First-principles data

Sn2SeCl2 (R-3m, rhombohedral) was studied in r²SCAN+rVV10, where its electron density of states mass equals 0.41 m_e, its effective density of conduction states at 300 K equals 6.6e+18 per cm³, its distance to the next conduction band equals 1.26 eV, its hole mass equals 0.67 m_e, its hole density of states mass equals 0.65 m_e and its effective density of valence states at 300 K equals 1.3e+19 per cm³. Within DFT-r2SCAN, Ti6InGe (Amm2, orthorhombic) is found to have a log moment slope with log volume of 3.65 and a hydrostatic bulk modulus of 113 GPa. Within DFT-r2SCAN, SrCa2MgNi (P4/mmm, tetragonal) is found to have an absorption of a small sphere in water (400 to 700 nm) of 38 μm²/μm³ and an absorption of a small sphere in water (700 to 1350 nm) of 8.1 μm²/μm³. Mn5VCl12 (C2/m, monoclinic) was studied in DFT-HSE06, where its calculated band gap equals 3.60 eV. Within r²SCAN+rVV10, Ba2GaAlTe5 (Cmc21, orthorhombic) is found to have a quadrupole coupling size (Al) of 2.54 MHz and a highest NQR line (Al) of 0.674 MHz. As2O2Se (I4/mmm, tetragonal) was studied in DFT (LDA), where its density of states within about 0.2 eV of the Fermi level equals 0.063 states/eV per atom. Within DFT-r2SCAN, the (10-14) surface of CaVO2 (R-3m) is found to have an adsorption energy of NH3 on a metal or metalloid ion of -0.77 eV. Rb3ScTa2O8 (P-3m1, trigonal) was studied in DFT-r2SCAN, where its energy above hull equals 48 meV/atom, its cohesive energy equals 6.08 eV/atom, its density equals 5.30 g/cm³ and its formation energy with spin-orbit coupling equals -2.867 eV/atom. Within DFT-r2SCAN, Ba3Zn2Ge2 (C2/m, monoclinic) is found to have an electrons per atom (filled shells, Ba 5p) of 6.0, a band centre from the Fermi level (filled shells, Ba 5p) of -14.03 eV, an electrons per atom (filled shells, Zn 3d) of 10, a band centre from the Fermi level (filled shells, Zn 3d) of -7.45 eV, an electrons per atom (filled shells, Ge 4s) of 1.7 and a band centre from the Fermi level (filled shells, Ge 4s) of -7.87 eV. hexagonal CaP(10-10) covered by orthorhombic perovskite NaMgF3(010), lattice match 2 was studied in r²SCAN+rVV10, where its work of separation equals 1.02 J/m², its shortest distance across equals 2.21 Å and its interface dipole equals -0.809 eV. RbAgPuCl5 (C2/c, monoclinic) was studied in r²SCAN+rVV10, where its energy above hull equals 76 meV/atom, its cohesive energy equals 3.74 eV/atom, its density equals 4.14 g/cm³ and its formation energy with spin-orbit coupling equals -1.940 eV/atom. Within DFT-r2SCAN, NdRu2O5 (Pnma) is found to have a formation energy of -1.92 eV/atom.